Simulation summary

We ran r2SCAN on IrAu₃Zn₄ (P4/mmm) and found that its Im ε_inter at ħω = 3 eV is 9.3 and its Im ε_inter at ħω = 5 eV is 5.4.
We ran r2SCAN on Y₂PdGe (Amm2) and found that its wavelength of the reflectance dip is 670 nm and its R_min at the reflectivity dip is 45 %.
When TiOsP (P6̄2m) is calculated with r2SCAN+rVV10, the E_f is -0.92 eV/atom.
When ordered Sn₀.₅Ge₀.₅Te (R3m) (temperature: 300) is calculated with r2SCAN+rVV10, the κL along c at 300 K (r2SCAN-BTE) is 1.45 W/mK.
When PaOBrCl (R3m) is calculated with r2SCAN+rVV10, the electric field gradient Vzz at O is -2.06 ×10²¹ V/m², the η of the EFG at O is 0.00, the O NQCC (absolute value) is 1.27 MHz, the highest ν_NQR(O) is 0.382 MHz, the electric field gradient Vzz at Br is 6.42 ×10²¹ V/m² and the η of the EFG at Br is 0.00.
We ran r2SCAN on the 151Eu Mössbauer spectrum of Ba3EuIr2O9 (C2/c) and found that its δIS (Eu, rel. to EuF₃) is 0.6 mm/s.
When half-Heusler TiCoSb (F4̄3m) is calculated with HSE06+SOC, the intrinsic electron or hole concentration at 900 K is 9.5e+16 per cm³.
We ran r2SCAN on trigonal Y₂O₂S and found that its static dielectric constant κ is 13.2. As measured, Y2O2S (P-3m1) has a static permittivity of 18 (approximate value).
We ran PET-OMat-S (machine-learned potential) on NiSn (P6₃/mmc) and found that its lowest zone-center optical phonon frequency (negative if imaginary) is 131.0 1/cm.
When a neutral Ga antisite on the Pd site (Ga_Pd) in RuPdGa₂ (Fm3̄m) (32-atom cell) is calculated with MS0, the DOS within ~0.4 eV of EF is 0.463 states/eV per atom.
When conduction electrons in CsOH (Pnma) is calculated with r2SCAN+SOC, the maximum PF/τ at 300 K is 9.6 ×10¹⁰ W/(m K² s), the maximum PF/τ at 600 K is 24 ×10¹⁰ W/(m K² s) and the maximum PF/τ at 900 K is 39 ×10¹⁰ W/(m K² s).
When C2H8NNaO6P2 (P-1) is calculated with r2SCAN+rVV10, the closest O–H contact distance is 1.00 Å, the closest N–H contact distance is 1.03 Å, the closest C–H contact distance is 1.09 Å, the closest C–N contact distance is 1.50 Å, the closest P–O contact distance is 1.50 Å and the closest Na–O contact distance is 2.24 Å.
We ran r2SCAN+rVV10 on Li₄AgBr₅ (P3m1) and found that its ΔE_hull is 29 meV atom⁻¹, its cohesion energy is 3.15 eV/atom and its mass density is 3.49 g/cm³.
We ran rVV10 on C₁₄H₁₀Br₄FeS₉ (P1̄) (at 2 GPa) and found that its maximum local spin moment is 3.614 μB.
We ran r2SCAN+rVV10 on ordered Mg₀.₂₅Cd₀.₇₅S (P4̄3m) and found that its vibrational Helmholtz free energy at 50 K is 35 meV atom⁻¹, its vibrational Helmholtz free energy at 100 K is 30 meV atom⁻¹, its vibrational Helmholtz free energy at 200 K is 11 meV atom⁻¹, its vibrational Helmholtz free energy at 298 K is -19 meV atom⁻¹, its vibrational Helmholtz free energy at 600 K is -153 meV atom⁻¹ and its vibrational Helmholtz free energy at 1000 K is -388 meV atom⁻¹.
We ran r2SCAN on FePdOTe (P4/nmm) and found that its compression modulus is 85 GPa.
When NbZn (P4/mmm) is calculated with PET-MAD-S 1.6 (machine-learned potential), the single-crystal elastic constant C11 is 217.1 GPa, the single-crystal elastic constant C12 is 79.19 GPa, the single-crystal elastic constant C13 is 129.3 GPa, the single-crystal elastic constant C33 is 205.1 GPa and the single-crystal elastic constant C44 is 123.5 GPa.
When LaPd₂Ge (Pnma) is calculated with r2SCAN, the 11 component of the elastic stiffness tensor in Voigt notation is 138 GPa, the 12 component of the elastic stiffness tensor in Voigt notation is 87.1 GPa, the 13 component of the elastic stiffness tensor in Voigt notation is 87.2 GPa, the 22 component of the elastic stiffness tensor in Voigt notation is 180 GPa, the 23 component of the elastic stiffness tensor in Voigt notation is 84.0 GPa and the 33 component of the elastic stiffness tensor in Voigt notation is 142 GPa.
When HfTiCSb (P6₃mc) is calculated with r2SCAN, the electronic DOS at the Fermi energy is 0.55 per eV per atom.
When Y₆WO₁₂ (R3̄) is calculated with r2SCAN, the explicit (electron-phonon) part of the temperature derivative of the energy gap at 300 K is -0.99 meV/K, the band gap ZPR at fixed lattice parameters is -934 meV and the explicit electron-phonon contribution to the Eg shift at 300 K (zero-point plus thermal) is -1116 meV.
When Ba₂In₂Sn₂As (C2/m) is calculated with r2SCAN, the closest In–As contact distance is 2.70 Å, the dNN(Sn–Sn) is 2.98 Å and the closest Ba–As contact distance is 3.18 Å.
When MgHfZrAg (P4mm) is calculated with HSE06 (remark: doubtful: it includes the strain energy of another functional's geometry), the E_f is -0.12 eV/atom.
We ran r2SCAN on WAl₁₂ (Im3̄) and found that its superconducting Tc (mu* = 0.10) is 0.11 K and its superconducting Tc (mu* = 0.16) is 0.00 K.
When Sc₂Ge₂O₇ (P2₁/m) is calculated with r2SCAN+rVV10, the magnetic moment is 0.00 Bohr magnetons per atom.
We ran r2SCAN+U on Ti₆CCl₁₂ (P1) and found that its ΔE_hull is 96 meV atom⁻¹ and its mass density is 2.99 g/cm³.
We ran AFQMC on cohesion (with the RPA's size correction) on Sr2ZnTeO6 (I4/m) and found that its cohesive energy from auxiliary-field quantum Monte Carlo is 4.63 eV/atom and its correlation fraction of the cohesive energy (E_coh^corr/E_coh) is 44.3 %.
We ran HSE06 on MgScNi (Cmcm) (remark: doubtful: it includes the strain energy of another functional's geometry) and found that its E_f is -0.27 eV/atom.
We ran r2SCAN+SOC on HgCd₂Te₃ (Cc) (remark: The undoped crystal's own electrons and holes change the coefficient by 10 μV/K or more up to 10¹⁸ per cm³ at 600 K and up to 10¹⁹ at 900 K, and the second set's often at heavier doping and lower temperature too. Those values, of which some even have their sign reversed, hang on the gap, and on giving electrons and holes the same relaxation time. r2SCAN usually makes a gap too narrow. HSE06 gives these bands a gap of 0.72 eV) and found that its thermopower S (undoped, best-conducting direction, 300 K) is -506 uV/K, its thermopower S (undoped, best-conducting direction, 600 K) is -247 uV/K, its thermopower S (undoped, best-conducting direction, 900 K) is -165 uV/K, its intrinsic Seebeck coefficient along the second most conductive axis at 300 K is -506 uV/K, its intrinsic Seebeck coefficient along the second most conductive axis at 600 K is -246 uV/K and its intrinsic Seebeck coefficient along the second most conductive axis at 900 K is -163 uV/K.
When Sc₄Zr (I4/m) is calculated with r2SCAN, the electric field gradient Vzz at Sc is 0.95 ×10²¹ V/m², the η of the EFG at Sc is 0.91, the Sc NQCC (absolute value) is 5.03 MHz, the highest ν_NQR(Sc) is 0.983 MHz, the electric field gradient Vzz at Zr is 1.29 ×10²¹ V/m² and the η of the EFG at Zr is 0.00.
We ran r2SCAN+U on NaMgPuCl₆ (P3̄1c) and found that its n(Pu 6d) per atom summed over filled states is 1.8, its n(Pu 5f) per atom summed over filled states is 5.2, its centroid of the occupied Pu 5f PDOS (E_VBM = 0) is -0.56 eV, its n(Cl 3p) per atom summed over filled states is 5.5 and its centroid of the occupied Cl 3p PDOS (E_VBM = 0) is -2.81 eV.
We ran r2SCAN, from the Fermi surface on Nb4AlC2 (P63/mmc) and found that its mean plasma frequency is 4.00 eV.
When interstitial Br in Pd5B (P21/c) is calculated with r2SCAN, the relaxation volume of one Br interstitial is 27.5 Å^3 and the change in total magnetization of the cell upon insertion of one Br atom is 0.00 μB.